First-principles data

Neutral antisite Rh on the Al sublattice (RhAl) in Ca2RhAl3 (space group R-3m, no. 166) (24 atoms per supercell, pure elements as reference) was studied in GGA-PBEsol, where its formation energy equals -0.5 eV. Within MACE-MPA-0+D3(BJ) (machine-learned potential), a neutral H interstitial in Al4GeSiO10 (space group Amm2) (48-atom cell, from the pure elements) is found to have a formation energy of 1.2 eV. Neutral antisite Co on the Ge sublattice (CoGe) in Ba2CoGe2O7 (space group P-421m, no. 113) (24 atoms per supercell, pure elements as reference) was studied in HSE (remark: doubtful: it includes the strain energy of another functional's geometry), where its formation energy equals 2.9 eV. Within r²SCAN, a neutral Te-site vacancy (VTe) in tellurium pentoxide (space group P21, no. 4) (2a position, fractional coordinates 0.14, 0, 0.38, tellurium-rich environment) is found to have a formation energy of 6.6 eV.